First-principles data

Li₄TmCuO₄ in C2/m was studied in a learned potential, where its energy above this crystal of the lowest-lying other polymorph found in a search (ML potential only, both structures optimized) equals -37 meV atom⁻¹.
Within a learned potential, Cs₅AuSn₄ in I-4 is found to have an energy above this crystal of the lowest-lying other polymorph found in a search (ML potential only, both structures optimized) of 11 meV atom⁻¹.